First-principles data

compound  space group  functional  mean electron effective mass [electron masses]
(NH4)2S2O8  P21/c  r2SCAN+rVV10  35.00